Crystal & Space group & Theory & μ_p (full-matrix-element calculation) [cm2/V·s] \\
\hline
orthorhombic InS & #58 & full matrix elements in PBEsol, on HSE06's bands & 120 \\